Calculated properties

Crystal & Space group & System & Theory & Remark & Result \\
\hline
ScCrO3 & Pnma & - & r2SCAN+U & without scattering by spins & lattice thermal conductivity along the a axis at room temperature from the Boltzmann transport equation with r2SCAN+U 6.71 W/m-K; b-axis κ_L at room temperature from the phonon BTE with r2SCAN+U 5.80 W/m-K; κ_L along c at room temperature (r2SCAN+U, phonon BTE) 5.40 W/m-K; maximum directional κ_L at room temperature from the r2SCAN+U phonon Boltzmann transport equation 6.71 W/m-K; r2SCAN+U BTE mean phonon thermal conductivity at room temperature neglecting phonon-isotope scattering 6.01 W/m-K \\
BaMg2InGa & I4mm & - & r2SCAN meta-GGA & - & density of states at the Fermi energy 0.42 per eV per atom \\
a-Al–Hf–O–N (21.4 at.% Al, 16.8 at.% Hf, 53.7 at.% O and 8 at.% N) & - & - & r2SCAN+rVV10 & a learned potential made the glass & optical dielectric constant 3.89; relative permittivity ε_r (static) 15.7 \\
Bi₂WSc₆ & No. 189 & - & r2SCAN meta-GGA & - & cell volume per atom 23.8 Å³/atom \\
tin carbide & No. 156 & (0001) biaxial strain, ε = +2.4% & r2SCAN meta-GGA & doubtful & mean electronic dielectric constant ε_∞ 10.05; static refractive index n(0) averaged over directions 3.170 \\
Ta₂PbLi₂O₇ & No. 139 & - & r2SCAN meta-GGA & - & electron DOS mass m_de 1.9 mₑ; conduction-band effective DOS at room temperature 6.4e+19 cm^-3; splitting between the lowest and second-lowest conduction bands 0.01 eV; effective mass of a hole (m*_h) 1.1 mₑ; hole DOS effective mass 3.5 mₑ; effective DOS N_v (T = 300 K) 1.6e+20 cm^-3 \\
Mn6FeCo & P4/mmm & - & r2SCAN with spin–orbit coupling & - & MAE per unit volume 0.86 MJ/m³; magnetocrystalline anisotropy energy 0.068 meV per magnetic atom; μ₀H_K 2.1 T; magnetic hardness parameter √(K/(μ₀M_s²)) 1.03; theoretical maximum energy product 202 kJ/m³; spin magnetization 1.01 T \\
ZnCu₄S₄ & No. 121 & - & r2SCAN meta-GGA & - & density of states at the Fermi energy 0.55 per eV per atom \\
C₆H₈N₂O₄ & No. 14 & - & r2SCAN+rVV10 & - & number of electrons in occupied 2p states per N atom 1.9; VBM-referenced center of mass of the occupied N 2p partial DOS -7.43 eV \\
BaLiTeI & No. 164 & (112̄0) face, atoms: as cut, against: InP & r2SCAN+rVV10 & - & surface ionization potential (semilocal DFT) 4.93 eV; surface electron affinity χ from a semilocal functional 1.98 eV; conduction band offset relative to InP (semilocal DFT) 2.34 eV; VBO for holes coming from InP (non-hybrid DFT) -0.45 eV; semilocal min(CBO, VBO) vs. InP -0.45 eV \\
C₂H₅IN₆PbS & No. 14 & - & r2SCAN+rVV10 & - & lead electric field gradient (V_zz) -12.9 ×10²¹ V/m²; Pb quadrupolar asymmetry parameter η_Q 0.92; sulfur electric field gradient (V_zz) 20.9 ×10²¹ V/m²; S quadrupolar asymmetry parameter η_Q 0.50; abs(C_Q) for S 35.0 MHz; highest pure quadrupole resonance frequency of sulfur 18.2 MHz \\
RbSb₂S₄ & No. 2 & - & HSE06 hybrid DFT & - & calculated band gap 1.88 eV \\
C₁₄H₂₄N₂NiO₁₅P₄ & No. 15 & (001) biaxial strain, ε = +2% & N12-SX & - & magnetic moment per atom 0.03 μB/atom \\
Mg₂SrN₂ & No. 164 & electrons in the conduction band & r2SCAN with spin–orbit coupling & - & peak relaxation-time-normalized power factor at room temperature 14 ×10¹⁰ W/(m K² s); peak relaxation-time-normalized power factor at 600 K 40 ×10¹⁰ W/(m K² s); peak relaxation-time-normalized power factor at 900 K 72 ×10¹⁰ W/(m K² s) \\
Ru₂PtO₆ & No. 164 & - & r2SCAN shifted to the HSE06 gap & - & calculated absorption threshold measured from the band-gap energy 0.00 eV; photon energy at which the direct absorption coefficient reaches 10 μm⁻¹ 1.58 eV; direct-transition absorption coefficient α(589 nm) 28 per μm; limiting efficiency of a 0.5-micrometre-thick solar cell based on the direct absorption spectrum 33.1 % \\
SnZrO₄ & No. 119 & - & r2SCAN meta-GGA & - & ⟨ħω_LO⟩ 82 meV \\